Computed values

formula, space group, system, theory, remark, result
O4TaTb, C2/c, "point defect Ta_i, in the growth environment that most promotes this defect", r²SCAN with HSE06 band edges, further charges may be stable, formation energy with Fermi level at valence band top (charge -1) 9.70 eV
Ag2HgS4Si, Pmn21, "point defect H_i, in the growth environment that most promotes this defect", r²SCAN with HSE06 band edges, -, formation energy with Fermi level at valence band top (charge +1) 0.24 eV; formation energy with Fermi level at valence band top (charge -1) 2.97 eV
AgHfKSeTe2, P21/m, "point defect H_i, in the growth environment that most promotes this defect", r²SCAN+rVV10 with HSE06 band edges, -, formation energy with Fermi level at valence band top (charge +1) 1.43 eV; formation energy with Fermi level at valence band top (charge -1) 1.94 eV
InSiSe3, C2/m, "N on Se's site, site 4i at 0.14 0 0.92, in the growth that favours it most", r²SCAN+rVV10 with HSE06 band edges, -, formation energy with Fermi level at valence band top (charge +1) 2.63 eV; formation energy with Fermi level at valence band top (charge 0) 2.72 eV; formation energy with Fermi level at valence band top (charge -1) 2.95 eV
zinc-blende GeSi, F-43m, "Al on Ge's site, in the growth that favours it most", r²SCAN with HSE06 band edges, -, formation energy with Fermi level at valence band top (charge 0) 1.04 eV; formation energy with Fermi level at valence band top (charge -1) 1.07 eV
Ca2O4Zr, Pbam, "point defect Al_Zr, in the growth environment that most promotes this defect", r²SCAN with HSE06 band edges, -, formation energy with Fermi level at valence band top (charge +1) 1.59 eV; formation energy with Fermi level at valence band top (charge 0) 2.08 eV; formation energy with Fermi level at valence band top (charge -1) 3.38 eV
As2O6S, P21212, "point defect As_i, in the growth environment that most promotes this defect", r²SCAN+rVV10 with HSE06 band edges, further charges may be stable, formation energy with Fermi level at valence band top (charge -3) 14.63 eV
K2NiF4-type Ba2O4Zr, -, "point defect Zr_i, in the growth environment that most promotes this defect", r²SCAN with HSE06 band edges, further charges may be stable, formation energy with Fermi level at valence band top (charge +4) -9.35 eV; formation energy with Fermi level at valence band top (charge +3) -5.42 eV
C9H7AgN2, P21, "point defect S_N, lattice site 2a (0.02 0.51 0.29), host decomposition products as atomic reservoirs", r²SCAN+rVV10 with HSE06 band edges, -, formation energy with Fermi level at valence band top (charge 0) 2.25 eV; formation energy with Fermi level at valence band top (charge -1) 5.67 eV
Cl2Hg3Se2, I213, "point defect Cl_i, in the growth environment that most promotes this defect", r²SCAN+rVV10 with HSE06 band edges, -, formation energy with Fermi level at valence band top (charge +1) -0.17 eV; formation energy with Fermi level at valence band top (charge -1) 4.03 eV
N3Sr2Ta, C2/c, "point defect H_i, in the growth environment that most promotes this defect", r²SCAN with HSE06 band edges, -, formation energy with Fermi level at valence band top (charge +1) -1.11 eV; formation energy with Fermi level at valence band top (charge -1) 3.39 eV
O6SrV2, C2/m, "point defect O_i, in the growth environment that most promotes this defect", r²SCAN with HSE06 band edges, "The perfect crystal gains by a distortion that a defect or a carrier set off in another calculation, so it is probably unstable at 0 K, and these numbers are for the undistorted form", formation energy with Fermi level at valence band top (charge +4) -1.78 eV; formation energy with Fermi level at valence band top (charge +3) -1.82 eV; formation energy with Fermi level at valence band top (charge +1) 0.01 eV; formation energy with Fermi level at valence band top (charge 0) 1.56 eV; formation energy with Fermi level at valence band top (charge -1) 4.76 eV
AlLa3MgS7, P63, "point defect V_Al, in the growth environment that most promotes this defect", r²SCAN with HSE06 band edges, further charges may be stable, formation energy with Fermi level at valence band top (charge -3) 7.26 eV
β-PtO2, Pnnm, "F on O's site, in equilibrium with the phases into which the crystal would decompose", r²SCAN with HSE06 band edges, further charges may be stable, formation energy with Fermi level at valence band top (charge +1) -0.25 eV; formation energy with Fermi level at valence band top (charge -1) 3.64 eV
diamond-cubic Ge, Fd-3m, "Ni on Ge's site, in the growth that favours it most", r²SCAN with HSE06 band edges, further charges may be stable, formation energy with Fermi level at valence band top (charge 0) 1.66 eV; formation energy with Fermi level at valence band top (charge -1) 1.92 eV; formation energy with Fermi level at valence band top (charge -2) 2.50 eV; formation energy with Fermi level at valence band top (charge -3) 3.57 eV
Ba2O6SeSr, Fm-3m, "point defect H_i, in the growth environment that most promotes this defect", r²SCAN with HSE06 band edges, further charges may be stable, formation energy with Fermi level at valence band top (charge +1) -0.47 eV; formation energy with Fermi level at valence band top (charge 0) 2.70 eV; formation energy with Fermi level at valence band top (charge -1) 5.71 eV
B2O4Pd, I-42d, "point defect V_Pd, 4a site (0, 0, 0), most favorable growth conditions for the defect", r²SCAN with HSE06 band edges, further charges may be stable, formation energy with Fermi level at valence band top (charge -1) 3.82 eV; formation energy with Fermi level at valence band top (charge -2) 5.08 eV
AgAl2CuSe4, I-42m, "point defect Si_Al, in the growth environment that most promotes this defect", r²SCAN with HSE06 band edges, -, formation energy with Fermi level at valence band top (charge +1) -0.02 eV; formation energy with Fermi level at valence band top (charge 0) 1.48 eV; formation energy with Fermi level at valence band top (charge -1) 3.00 eV; formation energy with Fermi level at valence band top (charge -2) 5.56 eV
Cd3O2S, Cc, "point defect In_Cd, 4a site (0, 0.08, 0), most favorable growth conditions for the defect", r²SCAN with HSE06 band edges, "further charges may be stable; Its formation energy is below zero at every Fermi level, so either the crystal takes up this defect in bulk, or a competing phase that would limit it isn't listed", formation energy with Fermi level at valence band top (charge +1) -1.47 eV; formation energy with Fermi level at valence band top (charge 0) -0.34 eV
ordered ZnSiSb0.5As1.5, C2, "point defect Fe_Zn, in the growth environment that most promotes this defect", r²SCAN with HSE06 band edges, -, formation energy with Fermi level at valence band top (charge +2) 2.49 eV; formation energy with Fermi level at valence band top (charge +1) 1.64 eV; formation energy with Fermi level at valence band top (charge 0) 1.71 eV; formation energy with Fermi level at valence band top (charge -1) 2.65 eV; formation energy with Fermi level at valence band top (charge -2) 4.68 eV
1T-Se2Zr, P-3m1, "point defect O_Se, in the growth environment that most promotes this defect", r²SCAN+rVV10 with HSE06 band edges, -, formation energy with Fermi level at valence band top (charge 0) 0.69 eV
In2MoO6, P42/mnm, "point defect Mg_In, in the growth environment that most promotes this defect", r²SCAN with HSE06 band edges, further charges may be stable, formation energy with Fermi level at valence band top (charge +1) 2.06 eV; formation energy with Fermi level at valence band top (charge 0) 1.54 eV; formation energy with Fermi level at valence band top (charge -1) 2.29 eV
FK3O4Se, I4/mcm, "point defect O_i, in the growth environment that most promotes this defect", r²SCAN with HSE06 band edges, -, formation energy with Fermi level at valence band top (charge +2) 1.60 eV; formation energy with Fermi level at valence band top (charge +1) 1.59 eV; formation energy with Fermi level at valence band top (charge 0) 3.19 eV; formation energy with Fermi level at valence band top (charge -1) 6.94 eV; formation energy with Fermi level at valence band top (charge -2) 11.97 eV
chalcopyrite CuAlSe2, I-42d, "Si on Al's site, in the growth that favours it most", r²SCAN with HSE06 band edges, further charges may be stable, formation energy with Fermi level at valence band top (charge +1) -0.26 eV; formation energy with Fermi level at valence band top (charge 0) 1.57 eV; formation energy with Fermi level at valence band top (charge -1) 3.27 eV; formation energy with Fermi level at valence band top (charge -2) 6.33 eV
Na3Tm2InSe6, C2/m, "Se vacancy, site 8j at 0.24 0.34 0.73, in the growth that favours it most", r²SCAN+rVV10 with HSE06 band edges, further charges may be stable, formation energy with Fermi level at valence band top (charge +2) -0.66 eV; formation energy with Fermi level at valence band top (charge +1) 0.78 eV; formation energy with Fermi level at valence band top (charge 0) 1.89 eV
ordered Sr0.5Ca0.5CO3, Pmc21, "point defect V_Sr, in the growth environment that most promotes this defect", r²SCAN with HSE06 band edges, further charges may be stable, formation energy with Fermi level at valence band top (charge +2) 4.52 eV; formation energy with Fermi level at valence band top (charge 0) 4.01 eV; formation energy with Fermi level at valence band top (charge -1) 4.17 eV; formation energy with Fermi level at valence band top (charge -2) 6.63 eV
Ga3O7P, R3m, "point defect Al_Ga, in the growth environment that most promotes this defect", r²SCAN with HSE06 band edges, -, formation energy with Fermi level at valence band top (charge +2) -0.10 eV
cubic Cu3N, -, "point defect H_i, in the growth environment that most promotes this defect", r²SCAN with HSE06 band edges, further charges may be stable, formation energy with Fermi level at valence band top (charge +1) 1.81 eV; formation energy with Fermi level at valence band top (charge -1) 2.72 eV
O4SrTe, Pbcn, "point defect V_O, 8d (0.21, 0.33, 0.13), at the defect's most favourable chemical potentials", r²SCAN with HSE06 band edges, further charges may be stable, formation energy with Fermi level at valence band top (charge +2) -2.20 eV; formation energy with Fermi level at valence band top (charge +1) -0.72 eV; formation energy with Fermi level at valence band top (charge 0) 0.98 eV
stillwellite-type BBaO5P, -, "point defect N_O, 6c site (0.14, 0.32, 0.96), most favorable growth conditions for this defect", r²SCAN with HSE06 band edges, -, formation energy with Fermi level at valence band top (charge 0) 2.43 eV; formation energy with Fermi level at valence band top (charge -1) 4.79 eV
Al3Ge2O14SbSr3, P321, "point defect As_Ge, in the growth environment that most promotes this defect", r²SCAN with HSE06 band edges, -, formation energy with Fermi level at valence band top (charge +1) -2.83 eV; formation energy with Fermi level at valence band top (charge 0) 1.70 eV; formation energy with Fermi level at valence band top (charge -1) 5.33 eV
Li3S4TiTl, P-43m, "point defect V_S, in the growth environment that most promotes this defect", r²SCAN+rVV10 with HSE06 band edges, further charges may be stable, formation energy with Fermi level at valence band top (charge +2) -0.18 eV; formation energy with Fermi level at valence band top (charge +1) 0.49 eV; formation energy with Fermi level at valence band top (charge 0) 3.10 eV